## Sr3CuMoO6 (C2/c)
PBEsol results
remark: another spin order may be lower
magnetic moment per formula unit: 0.99 μB

## hexagonal ScGe (P-62m)
r2SCAN results
total magnetic moment: 0.00 μB/formula unit